Calculations on c-BN (ε_biax = -1% in the (111) plane) with PBEsol yield a Poisson's ratio (Hill average) of 0.133, a longitudinal speed of sound in a polycrystal of 16.27 km/s, a transverse speed of sound in a polycrystal of 10.59 km/s and an elastic Debye temperature of 1928 K. In experiments on unstrained BN (cubic, F-43m), the Poisson's ratio is 0.15. In experiments on unstrained BN (zinc blende, F-43m), the longitudinal speed of sound is 16000 m/s (orientational average, inelastic X-ray scattering). In experiments on unstrained BN (zincblende, F-43m), the transverse speed of sound is 10780 m/s (orientational average, from measured elastic moduli) and the Debye temperature is 1700 K.